| Formula | Space group | Method | Shear modulus [GPa] | Young's modulus [GPa] | Poisson ratio | Density [g/cm³] | Hydrostatic bulk modulus [GPa] | Universal anisotropy index |
|---|---|---|---|---|---|---|---|---|
| Y2CoGe4 | Amm2 | r2SCAN | 55.5 | 139 | 0.25 | 6.53 | 91.4 | 0.13 |